tetragonal MoZnZr$_2$ [P4/mmm] / r²SCAN / bulk modulus 123 GPa
B3 CaO / AFQMC / bulk modulus 77 GPa; vs experiment: CaO (Fm-3m): bulk modulus 117 GPa
orthorhombic Cr$_2$LaO$_8$Sr$_3$ [Amm2] / r²SCAN+U / bulk modulus 151 GPa
trigonal Al$_2$NTi$_6$ [P$\bar{3}$m1] / r²SCAN / bulk modulus 136 GPa